Simulation summary

r2SCAN run on Mg₂Ta₂Ir₃ intermetallic (R3̄m, No. 166) finished: Bader partial charge averaged over Mg sites = 1.56 e, Bader partial charge averaged over Ta sites = 1.53 e, Bader partial charge averaged over Ir sites = -2.06 e